First-principles data

Compound	Space group	Functional	Remark	Result
Cr₂CuAu	P4/mmm, #123	DFT-PBE	-	conventional cell volume 57.32 Å³; number of formula units Z 1; volume per atom 14.33 Å³
beta-Si3N4	P63/m	DFT (LDA)	-	unit cell volume (14 atoms) 143.8 Å³; volume per atom 10.27 Å³
BiMnWO6	Cc	r2SCAN+U	-	unit cell volume (36 atoms) 470.2 Å³
Y₂Fe₆Co₉Ni₂	R3̄m, #166	DFT-r2SCAN	-	unit cell volume (hexagonal axes, Z = 3) 738.7 Å³
Al₄NP₃	Cm, #8	PET-OMat-S (machine-learned potential)	-	cell volume V (Z = 2) 284.9 Å³; volume per atom 17.81 Å³
niobium monophosphide	I4₁md, #109	optB88-vdW	-	conventional cell volume (Z = 4) 130.2 Å³
La₄Ti₃O₁₂	R3̄, #148	DFT-PBEsol	-	cell volume (hexagonal axes) 687.4 Å³; number of formula units Z 3
Mg₅ZnS₃Se₃	R3, #146	DFT-PBEsol	-	volume of the conventional unit cell (hexagonal axes) 851.6 Å³; number of atoms in the cell 36
NbCo₂Ru	P4/mmm, #123	DFT-PBEsol	-	unit cell volume (4 atoms) 49.89 Å³; volume per atom 12.47 Å³
trititanium aluminide	I4/mmm, #139	DFT-r2SCAN	-	cell volume V 134.4 Å³; number of formula units Z 2; volume per atom 16.80 Å³
gamma′-TaCo₃	-	DFT-PBEsol	-	unit cell volume (Z = 1) 46.17 Å³
Ti₂NbMo	Cmcm, #63	DFT-r2SCAN	-	volume of the conventional unit cell 267.8 Å³; number of formula units Z 4
La₃CuO₂S₃	Pnma, #62	DFT-PBE	-	conventional cell volume 700.6 Å³; number of formula units Z 4
MnNi2InN	P4/mmm	DFT-r2SCAN	doubtful	cell volume V 60.12 Å³; number of formula units Z 1
Y₂AsN	P4/mmm, #123	WC	-	volume of the unit cell (4 atoms) 77.49 Å³
Ti₂Ta₂Nb₂C₃	C2/m, #12	DFT-r2SCAN	-	conventional cell volume (Z = 2) 246.5 Å³
EuNi2Si2	I4/mmm	DFT-HSE06	-	unit cell volume (Z = 2) 158.7 Å³; volume per atom 15.87 Å³
Ti₃VTe₆	R3̄, #148	DFT-PBEsol	-	cell volume (hexagonal axes) 701.5 Å³; number of atoms in the cell 30; volume per atom 23.38 Å³
SnSi₄CGe₄	P1, #1	GFN1-xTB (tight binding)	-	unit-cell volume 206.3 Å³; number of formula units Z 1; volume per atom 20.63 Å³
antiperovskite Y₃SnC	-	DFT-r2SCAN	-	cell volume (Z = 1) 116.7 Å³
YOs2	Fd-3m	HISS	-	unit cell volume 421.6 Å³; number of atoms in the cell 24
Mo2VReS8	Pmm2	PBE+D3(BJ)	-	unit cell volume 199.0 Å³; number of formula units Z 1
Nb₂WTiSi₄	Pmm2, #25	DFT-PBEsol	-	volume of the unit cell 120.8 Å³; number of atoms in the cell 8
Ti₃NbIn₂	P4/mmm, #123	DFT-r2SCAN	-	cell volume V (Z = 1) 111.4 Å³; volume per atom 18.56 Å³